First-principles data

Si₂O₄Se (space group R3̄m, #166) | r2SCAN | total spin moment: 0.00 μB/formula unit